{"formula": "PdNi7Ge4", "sg": "P-3m1", "xc": "DFT-HSE06", "N(E) within ~0.4 eV of E_F [states/eV per atom]": 0.370}
{"formula": "WPt4", "sg": "I4/m", "xc": "optB86b-vdW", "N(E) within ~0.4 eV of E_F [states/eV per atom]": 0.841}
{"formula": "SrTiSn3", "sg": "P6_3/mmc", "xc": "HISS", "N(E) within ~0.4 eV of E_F [states/eV per atom]": 0.471}
{"formula": "SrRh2SiGe", "sg": "I4mm", "case": "As substituting for Ge, 1 in 5", "xc": "DFT-PBEsol", "N(E) within ~0.4 eV of E_F [states/eV per atom]": 0.370}
{"formula": "CaV3Sb4", "sg": "Fmmm", "xc": "optPBE-vdW", "N(E) within ~0.4 eV of E_F [states/eV per atom]": 0.817}
{"formula": "A15 Cr3Ir", "case": "Al-for-Ir substitution, 1 in 8", "xc": "optPBE-vdW", "N(E) within ~0.4 eV of E_F [states/eV per atom]": 1.330}
{"formula": "ZrTiV2O8", "sg": "P1", "xc": "PBEsol+SOC", "N(E) within ~0.4 eV of E_F [states/eV per atom]": 0.376, "largest atomic spin magnetic moment [μ_B]": 1.018, "largest magnitude of the atomic orbital moment μ_L [μ_B]": 0.036}
{"formula": "Sc2MoAl3", "sg": "R-3m", "xc": "DFT-r2SCAN", "N(E) within ~0.4 eV of E_F [states/eV per atom]": 0.671}
{"formula": "Fe4Pt4Ni5", "sg": "P-1", "case": "Ga-for-Ni substitution (next to 4 Fe and 8 Ni), 1 in 10", "xc": "DFT-r2SCAN", "N(E) within ~0.4 eV of E_F [states/eV per atom]": 0.679, "spin polarization near the Fermi level [%]": -58.18, "total spin magnetic moment of the cell [μ_B]": 33.26, "largest atomic spin magnetic moment [μ_B]": 3.197}
{"formula": "Hf2OsAl3", "sg": "P6_3/mmc", "xc": "r²SCAN+SOC", "N(E) within ~0.4 eV of E_F [states/eV per atom]": 0.554}
{"formula": "L12 PtNi3", "sg": "Pm-3m", "xc": "DFT-r2SCAN", "N(E) within ~0.4 eV of E_F [states/eV per atom]": 1.142, "spin polarization near the Fermi level [%]": -71.44, "largest atomic spin magnetic moment [μ_B]": 0.879, "m_L (most magnetic element) [μ_B]": 0.040}
{"formula": "La2Fe4AsPN2", "sg": "Amm2", "case": "no spin", "xc": "vdW-DF2", "N(E) within ~0.4 eV of E_F [states/eV per atom]": 0.996, "ΔE relative to the FM-initialized calculation [meV per Fe atom]": 0.01}